Calculated properties

According to r2SCAN, Y5Al2Bi [I4/mcm] has a mean interband ε2 from 800 to 2500 nm of 29.
According to r2SCAN+rVV10, Na2CaPbCl8 [P2/m] has an electron density of states mass of 1.2 m_e, an effective density of conduction states at 300 K of 3.3e+19 per cm³, a distance to the next conduction band of 4.95 eV, a hole mass of 10 m_e, a hole density of states mass of 8.3 m_e and an effective density of valence states at 300 K of 6e+20 per cm³.